Calculated properties

In9Ni4Sm11 (Cmmm)
functional: r2SCAN
conventional cell volume: 1188 Å³
number of formula units Z: 2

aluminum monoxide (Imm2)
functional: rVV10
unit-cell volume: 119.9 Å³
number of formula units Z: 4

Cu4TiMg (F-43m)
functional: LDA
unit cell volume: 308.3 Å³
number of formula units Z: 4
volume per atom: 12.85 Å³

ScBN2 (P-6m2)
functional: LDA
cell volume (4 atoms): 41.34 Å³

AlB2-type TiB2 (P6/mmm)
functional: PBE
cell volume V (3 atoms): 25.65 Å³

Ti4PbCa3O12 (Pm)
functional: r2SCAN
cell volume (20 atoms): 230.2 Å³

CsCN5O2 (Cc)
functional: HSE06
unit cell volume: 642.3 Å³
number of atoms in the cell: 36
volume per atom: 17.84 Å³

Al4Ni5Ge (R-3m)
functional: r2SCAN
conventional cell volume (hexagonal axes, 30 atoms): 353.7 Å³
volume per atom: 11.79 Å³

MnBa2IF5 (Immm)
functional: HSE06
cell volume V: 364.5 Å³
number of atoms in the cell: 18
volume per atom: 20.25 Å³

Ba2YGaTe5 (Cmc21)
functional: r2SCAN+rVV10
cell volume: 1279 Å³
number of formula units Z: 4
volume per atom: 35.54 Å³

BaIr (R-3m)
functional: r2SCAN
unit cell volume (hexagonal axes): 444.3 Å³
number of atoms in the cell: 12

beta-rubidium oxalate
functional: r2SCAN
cell volume V (16 atoms): 256.8 Å³
volume per atom: 16.05 Å³

AlCu3Ag2 (P2/m)
functional: MACE-MPA-0 (machine-learned potential)
unit cell volume (6 atoms): 86.58 Å³

Ir2CoTa (I-4m2)
functional: PBEsol
cell volume: 110.6 Å³
number of formula units Z: 2

CdAsP (I212121)
functional: mBEEF
unit cell volume (Z = 4): 290.1 Å³
volume per atom: 24.17 Å³

NiZr2Si2 (Immm)
functional: r2SCAN
volume of the unit cell (Z = 2): 159.4 Å³

molybdenum pentafluoride (C2/m)
functional: PBE+D3
remark: D3 may have made this false
volume of the unit cell: 734.9 Å³
number of atoms in the cell: 48

BiSb2As (R3m)
functional: r2SCAN+rVV10
unit-cell volume (hexagonal axes, 12 atoms): 369.6 Å³

Cs2Sb (Pnma)
functional: SCAN
unit cell volume: 1178 Å³
number of atoms in the cell: 24

FeIn2Si (P63/mmc)
functional: PBEsol
volume of the conventional unit cell: 141.6 Å³
number of atoms in the cell: 8
volume per atom: 17.71 Å³

HfTe5 (Cmcm)
functional: vdW-DF3-opt2
unit-cell volume: 933.6 Å³
number of atoms in the cell: 24
volume per atom: 38.90 Å³

Ni4Sc4Si7 (I4/mmm)
functional: r2SCAN
volume of the conventional unit cell (60 atoms): 845.4 Å³

ZrUSi (P4/nmm)
functional: r2SCAN
conventional cell volume (Z = 2): 116.0 Å³

AlSc2B6 (P6/mmm)
functional: r2SCAN
cell volume (Z = 1): 85.05 Å³